Task: estimate the r2SCAN meta-GGA result for BGeLaO5 stillwellite [P31].
Answer: average linear coefficient of thermal expansion (CTE) at 100 K 1.7 ppm/°C, average linear coefficient of thermal expansion (CTE) at 200 K 3.2 ppm/°C, average linear coefficient of thermal expansion (CTE) at 300 K 4.2 ppm/°C, average linear coefficient of thermal expansion (CTE) at 400 K 4.9 ppm/°C, average linear coefficient of thermal expansion (CTE) at 500 K 5.3 ppm/°C and average linear coefficient of thermal expansion (CTE) at 700 K 5.8 ppm/°C

Task: estimate the HSE06 hybrid DFT result for Cs8Ga7TcO16(OH)4 [P1].
Answer: calculated smallest direct gap 2.99 eV and calculated band gap in the presence of spin-orbit coupling 2.93 eV